Ag₂V₃SbS₆ in Amm2, No. 38 / DFT-r2SCAN / occupation n_4d per Ag atom: 9.8 / occupied Ag 4d band centre relative to EF: -4.03 eV / occupation n_3d per V atom: 3.9 / occupied V 3d band centre relative to EF: -2.43 eV / occupation n_5s per Sb atom: 1.8 / occupied Sb 5s band centre relative to EF: -8.52 eV
CaSbO₂I in Cmcm, No. 63 / DFT-r2SCAN / occupation n_5p per I atom: 5.6 / occupied I 5p band center relative to the valence band maximum: -1.80 eV
CsHg3Cl7 in C2/m / r²SCAN+rVV10 / occupation n_5p per Cs atom: 6.0 / occupied Cs 5p band center relative to the valence band maximum: -6.14 eV / occupation n_5d per Hg atom: 9.9 / occupied Hg 5d band center relative to the valence band maximum: -5.42 eV / occupation n_3p per Cl atom: 5.6 / occupied Cl 3p band center relative to the valence band maximum: -1.66 eV
ScMo₆S₈ in R-3, No. 148 / DFT-r2SCAN / occupation n_3d per Sc atom: 1.5 / occupied Sc 3d band centre relative to EF: -3.16 eV / occupation n_4d per Mo atom: 5.2 / occupied Mo 4d band centre relative to EF: -2.68 eV / occupation n_3p per S atom: 4.5 / occupied S 3p band centre relative to EF: -3.97 eV
CaLaCo₂Ge₄ in Amm2, No. 38 / DFT-r2SCAN / occupation n_5d per La atom: 2.3 / occupied La 5d band centre relative to EF: -2.75 eV / occupation n_4f per La atom: 0.2 / occupied La 4f band centre relative to EF: -1.67 eV / occupation n_3d per Co atom: 8.0 / occupied Co 3d band centre relative to EF: -1.54 eV
Ti5Ru4Ag in P4/mmm / DFT-r2SCAN / occupation n_3d per Ti atom: 2.8 / occupied Ti 3d band centre relative to EF: -2.49 eV / occupation n_4d per Ru atom: 7.4 / occupied Ru 4d band centre relative to EF: -3.05 eV / occupation n_4d per Ag atom: 9.7 / occupied Ag 4d band centre relative to EF: -5.38 eV
Ca₂Rh₅ZnSi₂ in P4/mbm, No. 127 / DFT-r2SCAN / occupation n_4d per Rh atom: 8.6 / occupied Rh 4d band centre relative to EF: -2.57 eV / occupation n_3d per Zn atom: 10 / occupied Zn 3d band centre relative to EF: -6.84 eV / occupation n_3p per Si atom: 2.8 / occupied Si 3p band centre relative to EF: -4.22 eV
W₂MoTe₂Se₄ in P-6m2, No. 187 / r²SCAN+rVV10 / occupation n_5d per W atom: 5.0 / occupied W 5d band center relative to the valence band maximum: -3.34 eV / occupation n_4d per Mo atom: 5.5 / occupied Mo 4d band center relative to the valence band maximum: -2.29 eV / occupation n_5s per Te atom: 1.8 / occupied Te 5s band center relative to the valence band maximum: -11.32 eV